[r²SCAN+rVV10] SrAg2SiSe4 (space group No. 23): mean atoms-in-molecules (AIM) charge on Ag = 0.30 e, mean atoms-in-molecules (AIM) charge on Sr = 1.56 e, mean atoms-in-molecules (AIM) charge on Si = 2.23 e, mean atoms-in-molecules (AIM) charge on Se = -1.10 e